AMSET without the carriers' screening of phonons (r2SCAN's bands fitted to HSE06's, with spin-orbit coupling) predicts that tetragonal GaInN2 (I-42d) has a fraction of hole scattering due to polar phonons in the pure crystal at 900 K of 93 %, a best-to-worst-axis S²σ ratio at 900 K from AMSET, at the hole concentration that maximises the best-axis S²σ of 1.1, a doping-optimised p-type AMSET power factor along the most favourable axis at 900 K of 29.5 μW/(cm K²), an AMSET electrical conductivity at 900 K for a hole concentration of 10¹⁹ cm⁻³ of 10 S/cm and an AMSET-calculated mobility at 900 K for a hole concentration of 10¹⁹ cm⁻³ of 7 cm² V⁻¹ s⁻¹.